First-principles data

Ba₉Sc₂Si₆O₂₄ in R3̄, rhombohedral | r²SCAN | B/G: 1.71 | longitudinal speed of sound: 5.63 km s⁻¹ | transverse sound velocity: 3.23 km s⁻¹ | mean sound velocity vm: 3.59 km s⁻¹ | Debye temperature: 432 K | κL,min: 1.1 W/m·K
TaMoSi₄C₆ in P3m1, trigonal | PBEsol+DMFT | max. long-lived d moment (PM state): 0.180 μB | maximum short-time (τ = 0) d-shell moment: 1.757 μB | quasiparticle mass enhancement factor m*/mb: 1.052
W₂GeSi₃ in Cm, monoclinic | GGA-PBEsol | lowest ω_opt(Γ) (< 0 if imaginary): 125.5 cm-1 | electron-phonon coupling parameter: 0.105 | mean free path of electrons at 300 K: 33.62 nm
trirubidium hydrogen diselenate in C2/c, monoclinic | r²SCAN | formation energy from the elements: -1.38 eV per atom
SrMg₃GeN₄ in Cm, monoclinic | r²SCAN | volumetric mass density: 4.07 g/cm³ | energy relative to competing phases: 65 meV atom⁻¹ | atomisation energy per atom: 4.16 eV per atom
Y₂PtCu₃ in Pmm2, orthorhombic | r²SCAN | computed band gap: 0.00 eV
Al5N4As in Imm2 | PET-OMat-S (machine-learned potential) | θD from elastic constants: 718.9 K
NaLiCdBr₄ in Imma, orthorhombic | r2SCAN + spin-orbit coupling | bandgap (r2SCAN, SOC included): 3.42 eV